Computed values

Mn$_{3}$SnO [R$\bar{3}$m] | LDA | magnetic moment per formula unit 0.00 μB
Ag$_{5}$Te$_{4}$ [Pmm2] | r²SCAN | magnetic moment per formula unit 0.00 μB